DFT results

ordered CuGaTe1.5Se0.5(110) surface (C2, monoclinic), Cu-terminated, with Te beneath and, on the other side, Te-terminated, with Ga beneath / r²SCAN+rVV10 / mean surface energy γ: 0.55 J m⁻² / average isotropic surface stress (positive = tensile): 0.3 N/m
SnGeO4 (Cmmm), +2.4% biaxial strain in the (100) plane, other dimensions held / PBEsol / electron effective mass m*: 0.15 mₑ
LaY2Pd2Al7 (R-3m, rhombohedral) / r²SCAN / 450 nm reflectance: 53 % / 550 nm reflectance: 52 % / 633 nm reflectance: 52 % / 650 nm reflectance: 51 %
SrB3C3 (Pm-3n), (221) surface / r²SCAN / γ_surf: 1.2 J m⁻²
LuY3O6 (C2, monoclinic), substitutional Ni on the Lu site (NiLu), site 2a at 0 0 0 / r²SCAN with HSE06 band edges (remark: further charges may be stable) / ε(-1/-2) − Ev: 4.23 eV / Ec − ε(-1/-2): 1.37 eV / ε(-2/-3) − Ev: 5.04 eV / Ec − ε(-2/-3): 0.55 eV
Cu3NbSe3S (R3m, rhombohedral) / r²SCAN / root-mean-square displacement of Cu along one axis at 0 K: 0.051 Å / root-mean-square displacement of Nb along one axis at 0 K: 0.034 Å / root-mean-square displacement of Se along one axis at 0 K: 0.043 Å / root-mean-square displacement of S along one axis at 0 K: 0.050 Å
Sr3PdAl3Si2 (P-62m, hexagonal) / r²SCAN / unscreened plasma frequency: 2.89 eV / Fermi velocity vF (rms): 4.34 ×10⁵ m/s / figure of merit ρ0λ: 29.0 ×10⁻¹⁶ Ω m² / ωp,min: 1.85 eV / largest intraband plasma frequency: 3.29 eV / ρλ along the most favorable axis: 22.8 ×10⁻¹⁶ Ω m²
Nb3Mo(PO4)6 (R3, rhombohedral) / r²SCAN+U / net spin moment: 0.1 Bohr magnetons per atom